First-principles data

Cd3HgS3Se [Pm, No. 6] by PBE+D3 -> cell volume (8 atoms) 210.2 Å³
PtSi (platinum monosilicide) [P213, No. 198] by PBE -> unit-cell volume (Z = 4) 121.9 Å³, volume per atom 15.24 Å³
CdHg4Se5 [I-4m2] by PBE -> volume of the unit cell 612.6 Å³, number of atoms in the cell 20
LaZrNO2 [I212121] by vdW-DF-cx -> cell volume V (20 atoms) 281.4 Å³